Computed values

optB88-vdW run on AlNbTe4 [I222] finished: unit cell volume (12 atoms) = 438.7 Å³
r²SCAN run on Mo2RuAl [Immm] finished: cell volume = 116.2 Å³, number of formula units Z = 2
r²SCAN run on Ga [R-3m] finished: cell volume V (hexagonal axes) = 779.2 Å³, number of atoms in the cell = 36
PET-OMAD-S (machine-learned potential) run on Ca5STe4 [I-4m2] finished: unit cell volume = 744.4 Å³, number of formula units Z = 2
GGA-PBEsol run on PbBi3O7 [C222_1] finished: conventional cell volume = 665.6 Å³, number of formula units Z = 4
r²SCAN run on Rb12BaY13SbS25 [R3] finished: unit cell volume (hexagonal axes) = 4318 Å³, number of formula units Z = 3
r²SCAN run on Ag3AuS2 [Ibam] (remark: doubtful: it relaxed to a cell whose proportions differ from the given one's by over 8%) finished: unit cell volume = 471.0 Å³, number of atoms in the cell = 24
PET-OMat-S (machine-learned potential) run on LiCuIn2Te2Se2 [Fmm2] finished: conventional cell volume = 930.9 Å³, number of formula units Z = 4
GGA-PBEsol run on YCd2Si2 [P-3m1] finished: unit cell volume = 108.1 Å³, number of formula units Z = 1
r2SCAN+U run on HgMoO4 [Cmcm] finished: unit cell volume (Z = 4) = 407.5 Å³
optB86b-vdW run on α-Ta finished: cell volume V = 35.87 Å³, number of atoms in the cell = 2
GGA-PBEsol run on Cu6Hf2TaAs6 [P-31m] finished: volume of the conventional unit cell (Z = 1) = 244.9 Å³, volume per atom = 16.33 Å³
LDA run on TiVB2 [P4/mmm] finished: unit cell volume (Z = 1) = 40.37 Å³
r2SCAN+U run on Fe2V2O5(PO4)2 [C2] finished: volume of the unit cell (Z = 2) = 788.9 Å³, volume per atom = 20.76 Å³
r²SCAN run on Nb8Si11As5 [Pmm2] finished: cell volume V (Z = 1) = 382.1 Å³
GGA-PBEsol run on La3NiBi [R-3m] finished: volume of the conventional unit cell (hexagonal axes) = 458.3 Å³, number of atoms in the cell = 15
r²SCAN run on TiRh3In2 [Cmmm] finished: volume of the conventional unit cell = 190.4 Å³, number of formula units Z = 2
r²SCAN run on CdInAlO4 [Imma] finished: cell volume V = 340.2 Å³, number of formula units Z = 4, volume per atom = 12.15 Å³
GGA-PBEsol run on Rb4HIBr2 [P2/m] finished: volume of the conventional unit cell (8 atoms) = 320.3 Å³
GGA-PBEsol run on ScHfNi4Si2 [Amm2] finished: cell volume V = 212.1 Å³, number of atoms in the cell = 16, volume per atom = 13.25 Å³
SOGGA run on CrPt2 [Immm] (remark: not the ground state; doubtful) finished: volume of the conventional unit cell (6 atoms) = 81.45 Å³
GGA-PBEsol run on PtNiSi2 [Pmc2_1] finished: unit cell volume = 106.6 Å³, number of atoms in the cell = 8
MACE-MPA-0 (machine-learned potential) run on AuAgCd2 [Pmm2] finished: unit cell volume (Z = 1) = 77.89 Å³
HSE run on Sr2Ni3O8 [C2/m] finished: unit cell volume (Z = 2) = 310.9 Å³
LDA run on Sn4SSe2Te [R3m] finished: cell volume (hexagonal axes, 24 atoms) = 627.2 Å³
HSE run on AgBiSiSe4 [I-4] finished: unit cell volume (Z = 2) = 394.0 Å³, volume per atom = 28.14 Å³
GGA-PBEsol run on Ba2InP2 [Cmc2_1] finished: volume of the unit cell = 614.7 Å³, number of formula units Z = 4, volume per atom = 30.73 Å³
HSE run on W3Mo3Ru2 [P-4m2] finished: conventional cell volume = 120.9 Å³, number of atoms in the cell = 8, volume per atom = 15.11 Å³
HSE run on Ta2GaC MAX phase [P63/mmc] finished: cell volume V = 113.1 Å³, number of atoms in the cell = 8, volume per atom = 14.14 Å³
r²SCAN run on NbAg5Zn4 [P4/mmm] finished: conventional cell volume = 159.0 Å³, number of atoms in the cell = 10
r2SCAN+rVV10 run on Y2Te2S [Pnma] finished: cell volume V = 540.2 Å³, number of formula units Z = 4
PET-MAD-S 1.6 (machine-learned potential) run on Au3Pb [Pmmn] finished: unit-cell volume = 172.5 Å³, number of formula units Z = 2